Calculated properties

formula & space group & method & atomic volume [Å³ per atom] \\
\hline
Be₂Al₂S₅ & C2 & DFT-r2SCAN & 18 \\